1. ε-Ti2N (P42/mnm): DFT-r2SCAN cell volume V (Z = 2) 73.62 Å³, volume per atom 12.27 Å³
2. WNi2Al3 (P4/mmm): optB88-vdW cell volume V 78.83 Å³, number of atoms in the cell 6, volume per atom 13.14 Å³
3. InSiSe (R-3m): r2SCAN+rVV10 cell volume V (hexagonal axes, Z = 6) 471.6 Å³, volume per atom 26.20 Å³
4. Gd2MoO6 (I41/acd): DFT-r2SCAN cell volume V (Z = 8) 961.9 Å³